DFT results

Crystal  Space group  Functional  Remark  Result
NpPtBaO6  P312  r2SCAN meta-GGA  -  conventional cell volume (Z = 1) 147.2 Å³
Ni2Co2TiZr3Ge4  Pm  HSE06 hybrid DFT  -  cell volume V 178.7 Å³; number of atoms in the cell 12
Tl4CdP4S  R3m  DFT (PBEsol)  -  volume of the conventional unit cell (hexagonal axes) 802.3 Å³; number of formula units Z 3; volume per atom 26.74 Å³
Ba2TlVO6  I4/m  HSE06 hybrid DFT  doubtful  volume of the unit cell 275.4 Å³; number of atoms in the cell 20
Sr3Ga2O6  P1  r2SCAN meta-GGA  -  unit cell volume 534.9 Å³; number of atoms in the cell 33; volume per atom 16.21 Å³
Zn15CdAg8B8O32  I-4  r2SCANh  -  unit cell volume 1334 Å³; number of formula units Z 2
Sn2CaBa  Pmmn  r2SCAN meta-GGA  -  unit cell volume 280.4 Å³; number of atoms in the cell 8
ilmenite-type magnesium metastannate  R-3  DFT-LDA  -  unit cell volume (hexagonal axes, 30 atoms) 330.5 Å³
FeNi2Se4  C2/m  r2SCAN meta-GGA  -  unit cell volume (14 atoms) 249.9 Å³
Al4AsSb3  R3m  DFT (PBE)  -  volume of the unit cell (hexagonal axes) 686.7 Å³; number of atoms in the cell 24; volume per atom 28.61 Å³
RhAlF6  R-3  rev-vdW-DF2  -  volume of the conventional unit cell (hexagonal axes, Z = 3) 266.7 Å³
Hg4RhNi  I4/mmm  DFT (PBEsol)  -  unit-cell volume 240.2 Å³; number of formula units Z 2